the RPA on the bulk modulus (on r²SCAN's orbitals) gives IrMgRh2YZn in #8 a B_RPA of 151 GPa.